Computed values

Q: What does r²SCAN give for Ba2Au2Sn (space group Immm)?
A: The energy above the ground-state hull is 29 meV per atom, the E_coh is 3.64 eV per atom, the density of states at the Fermi level is 0.28 per eV per atom, the unrenormalised electronic heat capacity coefficient is 3.30 mJ/(mol K²), the density ρ is 8.57 g/cm^3 and the formation energy with SOC is -0.792 eV per atom.

Task: estimate the r2SCAN+rVV10 result for Ag2MgGaSe4 (space group I-4).
Answer: energy above the ground-state hull 90 meV per atom, E_coh 3.31 eV per atom, density of states at the Fermi level 0.83 per eV per atom, unrenormalised electronic heat capacity coefficient 15.60 mJ/(mol K²) and density ρ 5.15 g/cm^3

Task: estimate the r²SCAN result for LaGe5 (space group Immm).
Answer: vibrational entropy S_vib at T = 50 K 36.0 J/(mol K), vibrational entropy S_vib at T = 100 K 100.2 J/(mol K), vibrational entropy S_vib at T = 200 K 190.2 J/(mol K), vibrational entropy S_vib at T = 298 K 246.6 J/(mol K), vibrational entropy S_vib at T = 600 K 349.8 J/(mol K) and vibrational entropy S_vib at T = 1000 K 426.0 J/(mol K)

Q: What does r²SCAN give for SmCo2B2 (space group I4/mmm)?
A: The energy above the ground-state hull is 0.0 meV per atom, the density of states at the Fermi level is 0.33 per eV per atom, the unrenormalised electronic heat capacity coefficient is 3.90 mJ/(mol K²) and the density ρ is 7.85 g/cm^3.

Q: What does r²SCAN give for Zr2Ta3Ge4 (space group P2_1/c)?
A: The energy above the ground-state hull is 0.0 meV per atom, the E_coh is 6.32 eV per atom, the density of states at the Fermi level is 0.33 per eV per atom, the unrenormalised electronic heat capacity coefficient is 7.02 mJ/(mol K²), the density ρ is 10.77 g/cm^3 and the formation energy with SOC is -0.680 eV per atom.

Task: estimate the r²SCAN result for Gd2MoO6 (space group I4_1/acd).
Answer: heat capacity Cv at 50 K 36.0 J/(mol K), heat capacity Cv at 100 K 82.8 J/(mol K), heat capacity Cv at 200 K 142.2 J/(mol K), heat capacity Cv at 298 K 173.7 J/(mol K), heat capacity Cv at 600 K 207.9 J/(mol K) and heat capacity Cv at 1000 K 217.8 J/(mol K)

Task: estimate the r²SCAN result for Ba2SrTaO6 (space group C2/m).
Answer: energy above the ground-state hull 79 meV per atom, E_coh 6.07 eV per atom, density of states at the Fermi level 0.64 per eV per atom, unrenormalised electronic heat capacity coefficient 15.0 mJ/(mol K²), density ρ 6.47 g/cm^3 and formation energy with SOC -2.987 eV per atom

Task: estimate the r²SCAN result for SrRhIn2Al2 (space group Pmma).
Answer: energy above the ground-state hull 117 meV per atom, E_coh 3.84 eV per atom, density of states at the Fermi level 0.22 per eV per atom, unrenormalised electronic heat capacity coefficient 3.12 mJ/(mol K²) and density ρ 6.08 g/cm^3

Task: estimate the PBEsol+DMFT result for Ti2Ga5 (100) (space group P4/mbm) (4.5 Å film).
Answer: γel 33.299 mJ/(mol K²)

Q: What does PBEsol+DMFT give for Rh2AgGe (space group Fm-3m)?
A: The γel is 4.808 mJ/(mol K²).

Q: What does r²SCAN give for GdCuSb2 (space group P4/nmm)?
A: The energy above the ground-state hull is 0.0 meV per atom, the E_coh is 3.95 eV per atom, the density of states at the Fermi level is 0.30 per eV per atom, the unrenormalised electronic heat capacity coefficient is 2.84 mJ/(mol K²), the density ρ is 8.33 g/cm^3 and the formation energy with SOC is -0.703 eV per atom.

Task: estimate the r²SCAN result for TiFe6Ge (space group P4/mmm).
Answer: energy above the ground-state hull 96 meV per atom, E_coh 4.67 eV per atom, density of states at the Fermi level 0.58 per eV per atom, unrenormalised electronic heat capacity coefficient 10.88 mJ/(mol K²) and density ρ 7.67 g/cm^3

Q: What does r²SCAN give for Ni2IrPd (space group R-3m)?
A: The energy above the ground-state hull is 56 meV per atom, the E_coh is 5.09 eV per atom, the density of states at the Fermi level is 0.78 per eV per atom, the unrenormalised electronic heat capacity coefficient is 7.32 mJ/(mol K²), the density ρ is 13.42 g/cm^3 and the formation energy with SOC is 0.032 eV per atom.

Q: What does r²SCAN give for Ba2NiIrZn6 (space group R-3m)?
A: The energy above the ground-state hull is 0.0 meV per atom, the E_coh is 2.79 eV per atom, the density of states at the Fermi level is 0.24 per eV per atom, the unrenormalised electronic heat capacity coefficient is 5.7 mJ/(mol K²), the density ρ is 7.09 g/cm^3 and the formation energy with SOC is -0.322 eV per atom.

When GeO2 (amorphous) is measured, the linear thermal expansion coefficient is 7.7 10⁻⁶/K (mean coefficient) and the Grüneisen parameter is 0.2 (293 K). When GeO2 (phase not stated) is measured, the heat capacity is 50 J/(mol K) and the standard entropy is 39.77 J/(mol K) (298 K).
Q: What does GGA-PBEsol give for germanium oxide (GeO2) (space group Pa-3)?
A: The min. optical phonon freq. at Γ (imag. as negative) is 176.0 cm⁻¹, the average linear thermal expansion coefficient at 300 K is 6.470 ppm/K, the mean Gruneisen parameter ⟨γ⟩ (300 K) is 1.499, the constant-pressure heat capacity (Cp) at 300 K is 52.98 J/(mol K) and the absolute entropy at 298.15 K is 42.60 J/(mol K).

Task: estimate the r2SCAN+rVV10, quasi-harmonic to first order, at constant pressure, with the electrons' part, if any result for Na19Sm13Bi8O40 (space group P1).
Answer: heat capacity at constant pressure at 300 K (r2SCAN) 1720 J/(mol K)